the SrIr2P2 (10-11) surface (space group P3221, #154) (top layer SrIr, then P, from the bulk band edges) was studied in r2SCAN, where its surface electron affinity equals 2.96 eV.
Within HSE06, the Rb3Sb2Br9 (10-10) surface (space group P-3m1, #164) (top layer 2 Br, then RbSbBr, 2 Br and RbSbBr, from the bulk band edges) is found to have a surface electron affinity of 3.37 eV.